Within BLYP, HfGeZrTiO8 [#82] is found to have a unit-cell volume (Z = 2) of 268.6 Å³.
Within r2SCAN, Ca2Ru2CAs2 [#12] is found to have a unit cell volume of 256.8 Å³ and a number of formula units Z of 2.
ScAlN2 [P-4m2] was studied in PBE, where its unit cell volume (4 atoms) equals 50.34 Å³ and its volume per atom equals 12.58 Å³.
ZrSn4S2Se8 [#8] was studied in rVV10, where its unit cell volume equals 790.8 Å³, its number of formula units Z equals 2 and its volume per atom equals 26.36 Å³.
AgAu5Ga2Bi2 [#156] was studied in PBEsol, where its cell volume (10 atoms) equals 220.8 Å³.
tetradymite-type Bi2TeSe2 was studied in r²SCAN+rVV10, where its volume of the conventional unit cell (hexagonal axes, 15 atoms) equals 464.1 Å³ and its volume per atom equals 30.94 Å³.
Within Tersoff (force field), SiGe5 [I-4m2] is found to have a volume of the unit cell of 265.9 Å³, a number of formula units Z of 2 and a volume per atom of 22.16 Å³.
Within PBEsol, rock-salt InAs [#225] is found to have a unit cell volume (Z = 4) of 180.7 Å³.
Ba13W10O39 [#166] was studied in r2SCAN, where its cell volume V (hexagonal axes) equals 2628 Å³ and its number of formula units Z equals 3.
VW3Co4Ge4 [#6] was studied in MACE-MPA-0 (machine-learned potential), where its unit-cell volume (12 atoms) equals 158.0 Å³.
Within PET-OMAD-S (machine-learned potential), AlN [#216] is found to have a unit cell volume of 83.99 Å³, a number of atoms in the cell of 8 and a volume per atom of 10.50 Å³.
Within r2SCAN, BaSrMg4In2Ga2 [#38] is found to have a unit cell volume of 538.9 Å³ and a number of formula units Z of 2.
Within PBEsol, GaAl2BP4 [#156] is found to have a cell volume V (8 atoms) of 144.9 Å³ and a volume per atom of 18.11 Å³.
Within HSE06, W3Mo [R-3m] is found to have a unit-cell volume (hexagonal axes, 12 atoms) of 188.8 Å³.
CoGe [#221] was studied in LDA, where its cell volume (2 atoms) equals 23.23 Å³.
ZnHfN2 [#141] was studied in r2SCAN, where its cell volume (16 atoms) equals 180.5 Å³ and its volume per atom equals 11.28 Å³.
Within r2SCAN, Sc4Ni3PtPd4Zn2Cd2 [#42] is found to have a volume of the conventional unit cell (Z = 4) of 1002 Å³.
Within PBEsol, Sr2W3O8 [C2/m] is found to have a unit cell volume (Z = 2) of 342.9 Å³.
Ba2HfO4 [#139] was studied in LDA, where its volume of the unit cell (14 atoms) equals 224.2 Å³.
Within rev-vdW-DF2, Cs2HfF6 [#164] is found to have a cell volume of 175.9 Å³ and a number of atoms in the cell of 9.
Within r2SCAN, La2Bi2O7 [#227] is found to have a unit cell volume (88 atoms) of 1395 Å³.
Cs2Ni3In5 [#166] was studied in r2SCAN, where its unit cell volume (hexagonal axes, Z = 3) equals 1076 Å³.
Co2ZnGa4Ge [P2] was studied in r²SCAN+rVV10, where its cell volume V (16 atoms) equals 239.8 Å³.
Within vdW-DF3-opt2, C2H6Mg [#14] is found to have a cell volume (Z = 4) of 302.3 Å³.